Simulation summary

Within r2SCAN meta-GGA, the interface between Pd and Ge(110) is found to have a γ_int of -2.99 J/m^2.
Within r2SCAN+rVV10, SnBiSbTe4 [P2/m] is found to have a me* of 0.14 m_e.
W2B (ditungsten boride) [I4/mcm, No. 140] was studied in r2SCAN meta-GGA, where its DOS within ~0.2 eV of EF equals 0.535 states/eV per atom.
Within r2SCAN meta-GGA, AlCuMg2 [P63/mmc, No. 194] is found to have a single-crystal elastic constant C11 of 153 GPa, a single-crystal elastic constant C12 of 56.0 GPa, a single-crystal elastic constant C13 of 23.3 GPa, a single-crystal elastic constant C33 of 115 GPa and a single-crystal elastic constant C44 of 36.7 GPa.
MgOSc3 [Cmmm, No. 65] was studied in r2SCAN meta-GGA, where its single-crystal elastic constant C11 equals 165 GPa, its single-crystal elastic constant C12 equals 22.7 GPa, its single-crystal elastic constant C13 equals 57.0 GPa, its single-crystal elastic constant C22 equals 167 GPa, its single-crystal elastic constant C23 equals 63.2 GPa and its single-crystal elastic constant C33 equals 140 GPa.
Zr2TiNiPd3As4 [Pm] was studied in r2SCAN meta-GGA, where its Zr 4d orbital occupancy per atom equals 3.1, its DOS-weighted average of E − EF over occupied Zr 4d states equals -2.98 eV, its Ti 3d orbital occupancy per atom equals 2.9, its DOS-weighted average of E − EF over occupied Ti 3d states equals -2.21 eV, its Ni 3d orbital occupancy per atom equals 8.9 and its DOS-weighted average of E − EF over occupied Ni 3d states equals -2.07 eV.
Within r2SCAN meta-GGA, As4La2Pd3Pt [P-4m2, No. 115] is found to have a DOS at EF of 0.32 per eV per atom.
amorphous 58La2O3·42Al2O3 was studied in r2SCAN+rVV10 (remark: a learned potential made the glass; this method failed its lab check; its conductivities tend to be low), where its κAF(600 K) equals 0.845 W/(m·K).
La6Sb3P2Se [C2/m] was studied in r2SCAN+rVV10, where its DOS-weighted average of E − EF over occupied Sb 5p states equals -1.98 eV, its P 3p orbital occupancy per atom equals 3.9, its DOS-weighted average of E − EF over occupied P 3p states equals -2.41 eV, its Se 4p orbital occupancy per atom equals 4.6 and its DOS-weighted average of E − EF over occupied Se 4p states equals -4.04 eV.
A substitutional Sn impurity at the Mn site (Sn_Mn) (5-fold site) in Mn4N3 [I4/mmm, No. 139] (1/20 substitution) was studied in HISS, where its total magnetic moment per cell equals 1.918 μ_B and its maximum atom-resolved spin moment equals 3.964 μ_B.
Within r2SCAN meta-GGA, Sc2S3 (scandium sesquisulfide) [Fddd, No. 70] is found to have a specific heat (300 K) of 0.608 kJ/(kg K).
BRe2W [Cmcm, No. 63] was studied in r2SCAN meta-GGA, where its theoretical density equals 18.71 g cm⁻³, its signed distance to the hull of all other phases (positive above) equals -23 meV atom⁻¹, its atomisation energy per atom equals 7.56 eV/atom and its density of states at the Fermi level equals 0.43 per eV per atom.
Within DFT (PBEsol), YPd2Sn [Fm-3m] is found to have a theoretical density of 9.31 g cm⁻³, a signed distance to the hull of all other phases (positive above) of 21 meV atom⁻¹ and a density of states at the Fermi level of 0.48 per eV per atom.
Sr2MnPd3As4 [P-4m2] was studied in r2SCAN meta-GGA, where its main component Vzz of the EFG tensor at Sr equals 0.92 ×10²¹ V/m², its EFG asymmetry (Sr) equals 0.67, its unsigned quadrupole coupling constant (QCC) of Sr equals 6.77 MHz, its frequency of the uppermost Sr NQR line equals 1.09 MHz, its main component Vzz of the EFG tensor at Mn equals 1.37 ×10²¹ V/m² and its EFG asymmetry (Mn) equals 0.00.
Pb2WO5 [C2/m] was studied in r2SCAN meta-GGA, where its one-dimensional r.m.s. amplitude of vibration of lead atoms at 0 K equals 0.037 Å, its one-dimensional r.m.s. amplitude of vibration of tungsten atoms at 0 K equals 0.035 Å and its one-dimensional r.m.s. amplitude of vibration of oxygen atoms at 0 K equals 0.071 Å.
Within HSE03, HfO8SiSn2 [Immm, No. 71] is found to have a computed minimum direct band gap of 3.764 eV and a directional harmonic mean hole mass ⟨1/mh*⟩⁻¹ of 1.613 m_e.